Computed values

[r2SCAN] orthorhombic HfAl₂ZnN₄ [Pmn2₁, No. 31]: volume per atom = 12 Å^3/atom
[r2SCAN] orthorhombic Ga₄PdRhSr₂ [Amm2, No. 38]: Ga 4p electron count per atom (filled states) = 2.3, EF-referenced center of mass of the occupied Ga 4p partial DOS = -2.65 eV
[r2SCAN+U] rhombohedral IrCu₂K₂O₆ [R3̄m, No. 166]: fraction of daylight transmitted by a 10-nm-thick film = 64 %, spectral extent of optical hyperbolicity = 0.93 eV, ⟨ε2^inter⟩ (800–2500 nm) = 23
[r2SCAN] Sc3Au4Al7 [C2/m]: wavelength of the reflectance dip = 440 nm, dip reflectance = 50 %
[r2SCAN+SOC] HfS2 [Fd-3m] (remark: The undoped crystal's own electrons and holes change the coefficient by 10 μV/K or more up to 10¹⁸ per cm³ at 900 K, and the second set's often at heavier doping and lower temperature too. Those values hang on the gap, and on giving electrons and holes the same relaxation time. r2SCAN usually makes a gap too narrow. HSE06 gives these bands a gap of 1.37 eV): 600 K conductivity-to-relaxation-time ratio (undoped) = 0.0011 ×10¹⁸ per Ω m s, 900 K conductivity-to-relaxation-time ratio (undoped) = 0.037 ×10¹⁸ per Ω m s
[r2SCAN+rVV10] PaOCl [C2/m]: Pa 6d electron count per atom (filled states) = 1.7, band center ε_6d − E_VBM of occupied Pa states = -5.27 eV, Pa 5f electron count per atom (filled states) = 1.8, band center ε_5f − E_VBM of occupied Pa states = -1.52 eV, O 2p electron count per atom (filled states) = 4.5, band center ε_2p − E_VBM of occupied O states = -6.57 eV
[r2SCAN] alpha-Al₂O₃, defect pair of a carbon substitutional on aluminum and the oxygen vacancy (remark: C_Al–v_O(-4) can rearrange into a lower defect; C_Al–v_O(-4) may not be converged; C_Al–v_O can rearrange into a lower defect; the host may rearrange around C_Al–v_O(-4)): metastable trap level Et − Ev (3-/4-) = 5.95 eV
[r2SCAN+rVV10] orthorhombic Ba₅P₉ (111) [Fdd2, No. 43], top layer Ba, then P, P, P and Ba and, on the other side, top layer Ba, then BaP: average surface energy = 0.77 J m-2, mean tensile surface stress τ (in-plane average) = 0.3 N/m